Computed values

| Compound | Symmetry | Theory | Result |
|---|---|---|---|
| ErHBrCl | P-3m1, no. 164 | r²SCAN+rVV10 | d_NN(Er–H) 2.14 Å; d_NN(Er–Cl) 2.75 Å; d_NN(H–Br) 2.86 Å |
| ordered In0.5Al0.5Se | C2/c, no. 15 | r²SCAN+rVV10 | d_NN(Al–Se) 2.40 Å; d_NN(In–Se) 3.09 Å |
| C12H14O6 | C2221, no. 20 | r²SCAN+rVV10 | d_NN(H–O) 1.00 Å; d_NN(C–H) 1.08 Å; d_NN(C–O) 1.23 Å |
| Ba2AgAl4Ge3 | P-4m2, no. 115 | r²SCAN | d_NN(Ag–Al) 2.66 Å; d_NN(Al–Ge) 2.66 Å; d_NN(Ba–Ag) 3.50 Å |
| PrGa2Al2 | I4/mmm, no. 139 | r²SCAN | nearest-neighbour spacing d(Ga–Ga) 2.50 Å; d_NN(Ga–Al) 2.61 Å; d_NN(Pr–Ga) 3.23 Å |
| Y12Cu5Sn | Immm, no. 71 | r²SCAN | nearest-neighbour spacing d(Cu–Cu) 2.44 Å; d_NN(Y–Cu) 2.76 Å; d_NN(Y–Sn) 3.39 Å |
| L12 NbRu3 | - | r²SCAN | d_NN(Nb–Ru) 2.74 Å |
| Zr2Ti5Co2Zn | P4/mbm, no. 127 | r²SCAN | d_NN(Ti–Co) 2.41 Å; d_NN(Ti–Zn) 2.72 Å; d_NN(Zr–Co) 2.88 Å |
| NbCrIr2 | P4/mmm | r²SCAN | d_NN(Cr–Ir) 2.73 Å; d_NN(Nb–Ir) 2.73 Å |
| Rb2KCeCl8 | P-1, no. 2 | r²SCAN+rVV10 | nearest-neighbour spacing d(Cl–Cl) 2.59 Å; d_NN(Ce–Cl) 2.61 Å; d_NN(K–Cl) 3.16 Å; d_NN(Rb–Cl) 3.20 Å |
| C30H22N6 | P-1 | r²SCAN+rVV10 | d_NN(C–H) 1.08 Å; d_NN(C–N) 1.17 Å; nearest-neighbour spacing d(C–C) 1.38 Å |
| santite (KB5O6(OH)4·2H2O) | - | r²SCAN+rVV10 | d_NN(H–O) 0.98 Å; d_NN(B–O) 1.36 Å; d_NN(K–O) 2.75 Å |
| Ti5Fe4Al | P4/mmm, no. 123 | r²SCAN | d_NN(Ti–Fe) 2.53 Å; d_NN(Ti–Al) 2.76 Å |
| Lu2O3 | R-3c | r²SCAN | d_NN(Lu–O) 2.18 Å |
| Cs3Tl3CrBr8 | C2/m, no. 12 | r²SCAN+U+rVV10 | d_NN(Cr–Br) 2.60 Å; d_NN(Tl–Br) 3.28 Å; d_NN(Cs–Br) 3.50 Å |
| C12H8Br2N2O2 | P21/c, no. 14 | r²SCAN+rVV10 | d_NN(C–H) 1.08 Å; d_NN(O–N) 1.26 Å; nearest-neighbour spacing d(C–C) 1.39 Å; d_NN(C–Br) 1.90 Å |
| La3RuAg | Pnma, no. 62 | r²SCAN | d_NN(La–Ru) 2.48 Å; d_NN(La–Ag) 3.22 Å |
| CsTa2(P3O10)(PO4)2 | P-1 | r²SCAN | d_NN(P–O) 1.46 Å; d_NN(Ta–O) 1.91 Å; d_NN(Cs–O) 3.13 Å |
| orthorhombic iron tetraboride | - | r²SCAN | nearest-neighbour spacing d(B–B) 1.70 Å; d_NN(Fe–B) 1.99 Å |
| Pt2AgGa | P4/mmm, no. 123 | r²SCAN | d_NN(Pt–Ga) 2.60 Å; nearest-neighbour spacing d(Ag–Ag) 2.89 Å |
| Hf4MoIn3 | P4/mmm | r²SCAN | d_NN(Hf–Mo) 2.81 Å; d_NN(Hf–In) 3.06 Å |
| Pd4AuBi | C2/m, no. 12 | r²SCAN | d_NN(Pd–Au) 2.84 Å; nearest-neighbour spacing d(Pd–Pd) 2.84 Å; d_NN(Pd–Bi) 2.86 Å |
| Sr2CaLaSe4 | P2/m, no. 10 | r²SCAN+rVV10 | d_NN(Ca–Se) 3.00 Å; d_NN(La–Se) 3.03 Å; d_NN(Sr–Se) 3.07 Å |
| Ni5As | C2/m, no. 12 | r²SCAN | d_NN(Ni–As) 2.43 Å; nearest-neighbour spacing d(Ni–Ni) 2.44 Å |
| Cs2PdI2Br2 | Pmm2, no. 25 | r²SCAN+rVV10 | d_NN(Pd–Br) 2.50 Å; d_NN(Pd–I) 2.61 Å; d_NN(Cs–Br) 3.63 Å |
| PdCuZn4 | C2/m, no. 12 | r²SCAN | d_NN(Cu–Zn) 2.58 Å; d_NN(Pd–Zn) 2.62 Å |
| C10H13NO5 | P-1, no. 2 | r²SCAN+rVV10 | d_NN(H–O) 0.97 Å; d_NN(C–H) 1.08 Å; d_NN(H–N) 1.08 Å; d_NN(C–O) 1.26 Å; d_NN(C–N) 1.32 Å; nearest-neighbour spacing d(C–C) 1.37 Å |
| Li2SrCl4 | I-42d, no. 122 | r²SCAN | d_NN(Li–Cl) 2.38 Å; d_NN(Sr–Cl) 2.89 Å |
| Sr2InNpO6 | P21/c, no. 14 | r²SCAN+U | d_NN(Np–O) 2.12 Å; d_NN(In–O) 2.16 Å; d_NN(Sr–O) 2.51 Å |
| CsScVF6 | Imma, no. 74 | r²SCAN+U | d_NN(Sc–F) 2.00 Å; d_NN(V–F) 2.06 Å; d_NN(Cs–F) 3.02 Å |
| Fr2SnS4 | C2/m, no. 12 | r²SCAN+rVV10 | nearest-neighbour spacing d(S–S) 2.08 Å; d_NN(Sn–S) 2.32 Å; d_NN(Fr–S) 3.52 Å |
| Ag3(SeO4)F | P-43m, no. 215 | r²SCAN | d_NN(Se–O) 1.66 Å; d_NN(Ag–O) 2.45 Å; d_NN(Ag–F) 2.55 Å |